Computed values

compound  symmetry  method  lowest direct exciton binding energy [eV]  first bright exciton energy EX [eV]  refractive index at 589 nm including excitonic effects
rhombohedral SbGaF6  R-3  HSE06+BSE  0.977  4.497  1.761
cubic KLiSeO4  F-43m  HSE06+BSE  2.589  4.876  1.581